{"formula": "hexagonal Co3N", "sg": "P6322, #182", "xc": "AM05", "remark": "other calculations of this phase find no net moment", "total spin moment [μB per formula unit]": 2.48}
{"formula": "orthorhombic Ca3Pd4Pb13", "sg": "Pmma, #51", "xc": "r²SCAN", "magnetic moment [μB/formula unit]": 0.00}
{"formula": "orthorhombic SrZrSi", "sg": "Cmcm, #63", "xc": "r²SCAN", "net moment [μB/formula unit]": 0.00}
{"formula": "hexagonal SmThAl6", "sg": "P-6m2, #187", "xc": "r²SCAN", "remark": "4f moments left out", "total magnetic moment [μB per formula unit]": 0.00}
{"formula": "rhombohedral KLaO2", "sg": "R-3m, #166", "xc": "r²SCAN+rVV10", "total magnetization per formula unit [μ_B]": 0.00}
{"formula": "CaMgBe2Se4", "sg": "I-4", "xc": "HSE", "total magnetic moment [μB per formula unit]": 0.00}
{"formula": "trigonal Sc2ZrTiIn2", "sg": "P-3m1, #164", "xc": "HISS", "remark": "another spin order may be lower", "net moment [μB/formula unit]": 3.86}
{"formula": "rhombohedral FeVO3", "sg": "R3c, #161", "xc": "GGA-PBEsol", "remark": "doubtful; other calculations of this phase find no net moment", "magnetic moment [μB per formula unit]": 3.0}